DFT results

With LDA, we obtain for ceria (cerium dioxide) (space group Fm-3m, no. 225) a conventional cell volume of 154.2 Å³ and a number of atoms in the cell of 12. With rev-vdW-DF2, we obtain for rock salt tin(II) sulfide (space group Fm-3m, no. 225) a conventional cell volume (Z = 4) of 204.3 Å³. With PBEsol, we obtain for SnSiO4 (space group Cmmm, no. 65) a conventional cell volume of 119.2 Å³ and a number of formula units Z of 2. Calculations on GeSi7 (space group P-4m2, no. 115) with GFN1-xTB (tight binding) yield a conventional cell volume of 177.9 Å³ and a number of formula units Z of 1. Calculations on SnZnS2 (space group P3m1) with r2SCAN+D3(BJ) yield a conventional cell volume (Z = 2) of 187.7 Å³. Calculations on Gd3NiSi2 (space group Pnma, no. 62) with r2SCAN yield a conventional cell volume of 537.6 Å³ and a number of formula units Z of 4. Calculations on cubic diamond (carbon) with PBE+D3 yield a conventional cell volume (8 atoms) of 45.04 Å³. With LAK, we obtain for HfIrAl (space group F-43m, no. 216) a conventional cell volume (12 atoms) of 236.7 Å³ and a volume per atom of 19.73 Å³. Calculations on Ba3SrAsSbBr2 (space group Pm, no. 6) with PBEsol yield a conventional cell volume (8 atoms) of 300.8 Å³. Calculations on Ba2ZrTiO6 (space group P4mm) with PBEsol yield a conventional cell volume of 137.0 Å³ and a number of atoms in the cell of 10. With r2SCAN, we obtain for KScSn2O6 (space group P4/mmm) a conventional cell volume (10 atoms) of 127.2 Å³ and a volume per atom of 12.72 Å³. With PET-MAD-S 1.6 (machine-learned potential), we obtain for Ba3SrSi8 (space group P-3m1, no. 164) a conventional cell volume of 299.6 Å³ and a number of atoms in the cell of 12.